compound  symmetry  method  remark  result
orthorhombic CuInGaO4  Imma  PBE  another spin order may be lower  magnetic moment per formula unit 1.00 μB
orthorhombic Na2H(BH4)  Pmc2_1  r²SCAN  -  magnetic moment 0.00 μB per formula unit
Na3SbO  Pnnm  r2SCAN+rVV10  -  total magnetic moment 0.00 μB per formula unit
trigonal TiV3C2As2  P3m1  PBEsol  -  net magnetic moment 0.00 μB per formula unit
ZrTi2C3  P-3m1  r²SCAN  -  magnetic moment per formula unit 0.00 μB
monoclinic silicon pyrophosphate (SiP2O7)  P2_1  r²SCAN  -  net moment 0.00 μB per formula unit
rhombohedral Dy6Ni16Si7  R3m  r²SCAN  4f moments left out  magnetic moment 0.00 μB/formula unit
orthorhombic NiCuSi2  Immm  r²SCAN  -  total spin moment 0.00 μB per formula unit